DFT results

Pb3Nb5 [Cmmm]
functional: vdW-DF3-opt1
average DOS within approximately ±0.2 eV of the Fermi level: 0.739 states/eV per atom

AlVCo [I4mm]
functional: GGA-PBEsol
average DOS within approximately ±0.2 eV of the Fermi level: 0.967 states/eV per atom
avg. Fermi velocity v_F: 2.004 10⁵ m/s

PtRhW [I4mm], (110) surface, t_film = 9.7 Å
functional: r²SCAN
average DOS within approximately ±0.2 eV of the Fermi level: 0.990 states/eV per atom

SnAg6Sr2, (10-10)-oriented slab, thickness ≈ 10 Å, indices referred to the ordered cell
functional: GGA-PBEsol
average DOS within approximately ±0.2 eV of the Fermi level: 0.444 states/eV per atom

Ga2NiRhLa [P4/nmm], (100) surface, t_film = 8.5 Å
functional: LDA
average DOS within approximately ±0.2 eV of the Fermi level: 0.763 states/eV per atom

ScHf2N [P63/mmc]
functional: TASK
average DOS within approximately ±0.2 eV of the Fermi level: 0.618 states/eV per atom

TiVGe [P-62m]
functional: TM
average DOS within approximately ±0.2 eV of the Fermi level: 0.793 states/eV per atom

AlGa3N2P2 [P3m1], -0.75% [11-20] uniaxial strain
functional: r²SCAN
average DOS within approximately ±0.2 eV of the Fermi level: 0.060 states/eV per atom
elastic strain energy: 0.400 meV per atom
uniaxial stress (+ tensile, − compressive): -1.122 GPa

PtTi8 [I4/mmm]
functional: GGA-PBEsol
average DOS within approximately ±0.2 eV of the Fermi level: 1.671 states/eV per atom

Pt2Nb3Ti4, (10-10)-oriented slab, ≈8-Å-thick layer with the outermost Pt substituted by Au, indices in the ordered crystal's lattice basis
functional: MS1
average DOS within approximately ±0.2 eV of the Fermi level: 1.061 states/eV per atom

In5As2Sb3 [R-3m]
functional: LDA
average DOS within approximately ±0.2 eV of the Fermi level: 0.552 states/eV per atom

BaPtTe [I41md]
functional: SCAN+rVV10
average DOS within approximately ±0.2 eV of the Fermi level: 0.050 states/eV per atom

Nb2Au [C2/m]
functional: HISS
average DOS within approximately ±0.2 eV of the Fermi level: 0.638 states/eV per atom

RhNb [P4/mmm], under +1.2% shear between [100] and [001]
functional: HSE
average DOS within approximately ±0.2 eV of the Fermi level: 0.685 states/eV per atom
avg. Fermi velocity v_F: 7.191 10⁵ m/s
elastic strain energy: 0.853 meV per atom
shear stress τ: 1.450 GPa

Al4Cu2Co [Cm], (010) surface, t_film = 6.9 Å
functional: r²SCAN
average DOS within approximately ±0.2 eV of the Fermi level: 0.506 states/eV per atom

Pt3MnY2Si4 [P-4m2]
functional: SG4
average DOS within approximately ±0.2 eV of the Fermi level: 0.497 states/eV per atom

Cu5Ge [R32], +1.6% biaxial strain in the (0001) plane
functional: r2SCAN+D3(BJ)-ATM
average DOS within approximately ±0.2 eV of the Fermi level: 0.293 states/eV per atom
elastic strain energy: 5.171 meV per atom
average of the two in-plane principal stresses (tension taken as positive): 4.143 GPa

In6ScCa [P4/mmm]
functional: TPSS
average DOS within approximately ±0.2 eV of the Fermi level: 0.546 states/eV per atom

CoLaGe3 [I4mm]
functional: MS1
average DOS within approximately ±0.2 eV of the Fermi level: 0.360 states/eV per atom

CuZrGe [P4/nmm]
functional: GGA-PBEsol
average DOS within approximately ±0.2 eV of the Fermi level: 0.397 states/eV per atom
G_VRH: 84.05 GPa
Hill-averaged Young's modulus: 212.2 GPa
C11: 241.0 GPa
C12: 97.47 GPa
C13: 103.8 GPa

CrWB2 [I41md], (100) surface, t_film = 7.5 Å
functional: GGA-PBEsol
average DOS within approximately ±0.2 eV of the Fermi level: 0.631 states/eV per atom
spin polarisation in the vicinity of the Fermi level: 0.02 %
largest single-site spin moment (m_max): 1.379 μB

FeCuSb [P4/nmm]
functional: GGA-PBEsol
remark: doubtful: two programs disagree under PBEsol
average DOS within approximately ±0.2 eV of the Fermi level: 0.525 states/eV per atom

Mn7Co [Fm-3m]
functional: GGA-PBEsol
average DOS within approximately ±0.2 eV of the Fermi level: 1.319 states/eV per atom
spin polarisation in the vicinity of the Fermi level: 2.30 %
G_VRH: 165.3 GPa
Hill-averaged Young's modulus: 409.1 GPa
C11: 395.4 GPa
C12: 191.5 GPa

Sn2CdAs2 [R-3m], (11-20) surface, t_film = 6.1 Å
functional: GGA-PBEsol
average DOS within approximately ±0.2 eV of the Fermi level: 0.397 states/eV per atom